Crystal, Space group, System, Method, Result
Cs2AsCl5, I4mm, -, r2SCAN+rVV10, volumetric mass density 3.23 g/cc; E_hull (compound itself excluded from the hull) 36 meV atom⁻¹; E_coh per atom 3.06 eV/atom
Cu2LuSi2, "I4/mmm, #139", -, PBE, volumetric mass density 7.74 g/cc; E_hull (compound itself excluded from the hull) -72 meV atom⁻¹; E_coh per atom 4.60 eV/atom; total DOS at the Fermi energy 0.21 per eV per atom
CsPO3, "P2_12_12_1, #19", gap: HSE06, the Bethe-Salpeter equation (on r2SCAN's bands), BSE binding energy of the lowest singlet exciton 1.168 eV; singlet–triplet energy gap ΔE_ST 245.9 meV
SnInRh3Sb, "P-6, #174", -, r2SCAN, volumetric mass density 9.40 g/cc; E_coh per atom 4.54 eV/atom; total DOS at the Fermi energy 0.34 per eV per atom
AlNaF4, "Cmcm, #63", -, r2SCAN, high-frequency dielectric constant 1.83; minimum optical vibrational frequency 21 cm⁻¹; highest phonon frequency at Γ with the non-analytical term correction 752 cm⁻¹
LiGeBr3, "R3c, #161", carriers: both, "a calculation of masses (PBEsol's bands fitted to HSE06's, with spin-orbit coupling)", smallest HSE06 direct gap between the first and second conduction bands near the band edge 0.11 eV; avg. m_h* at the HSE06 level 0.77 m₀; smallest principal hole effective mass (HSE06) 0.77 m₀; largest principal hole effective mass (HSE06) 0.78 m₀; hole density-of-states effective mass (HSE06) 0.75 m₀; assured hole DOS mass m_dh calculated with the HSE06 hybrid functional 0.75 m₀
Nb3LiI8, "P3m1, #156", -, r2SCAN+D4, net spin moment 0.0 μB per atom
Au4RbGe4, "I4/m, #87", -, r2SCAN, volumetric mass density 9.27 g/cc; E_hull (compound itself excluded from the hull) 119 meV atom⁻¹; E_coh per atom 3.35 eV/atom; total DOS at the Fermi energy 0.275 per eV per atom